DFT results

At the DFT (r2SCAN) level, CePtSn (space group P63mc, #186) shows a unit-cell volume (6 atoms) of 142.9 Å³.